We ran r²SCAN+DMFT at 600 K with a fixed double counting on Sc6Ni5 [Immm] and found that its change in resistivity ρ on lowering the assumed scattering rate from Γ to Γ/10 is 87 %.
We ran r²SCAN+DMFT at 600 K with a fixed double counting on HfCoGe [Pnma] and found that its change in resistivity ρ on lowering the assumed scattering rate from Γ to Γ/10 is 73 %.
When Sr2MnRuO6 [I4/m] (double counting: following, bands: pbesol, kelvin: 300) is calculated with PBEsol+DMFT at 300 K, the change in resistivity ρ on lowering the assumed scattering rate from Γ to Γ/10 is 17 % and the κ_el (DMFT, PM phase, T = 300 K) is 0.6 W m⁻¹ K⁻¹.